{"formula": "rubidium scandium sulfide RbScS2", "sg": "P6_3/mmc", "case": "using the CsScS2 cell parameters", "xc": "HSE06+BSE", "ground-state direct-exciton binding energy [eV]": 0.488, "photon energy of the first optically allowed exciton resonance [eV]": 2.943, "refractive index at 589 nm including excitonic effects": 2.611}
{"formula": "Cs3RbN6Br2", "sg": "P4", "xc": "HSE06+BSE", "ground-state direct-exciton binding energy [eV]": 2.517, "refractive index at 589 nm including excitonic effects": 1.811}
{"formula": "β-tridymite SiO2", "case": "+2.4% shear, axes [1-100] and [0001]", "xc": "HSE06+BSE", "ground-state direct-exciton binding energy [eV]": 1.378, "refractive index at 589 nm including excitonic effects": 1.496, "expt.": "unstrained SiO2 (tridymite, P63/mmc): refractive index 1.47 (high-temperature form); unstrained SiO2 (α-quartz, P3121): exciton binding energy 0.6 eV (single crystal, approximate, absorption edge minus first exciton peak)"}
{"formula": "potassium iron fluoride K2FeF5", "sg": "P4/mmm", "xc": "HSE06+BSE", "ground-state direct-exciton binding energy [eV]": 2.335, "photon energy of the first optically allowed exciton resonance [eV]": 3.287}